DFT results

Calculations on ZrTiAg [I4mm] (-2% uniaxial strain along [100]) with PBEsol+DMFT yield an electronic heat capacity coefficient γ of 5.229 mJ/(mol K²).
Calculations on VPt3 [Pm-3m] with PBEsol+DMFT yield an electronic heat capacity coefficient γ of 41.16 mJ/(mol K²).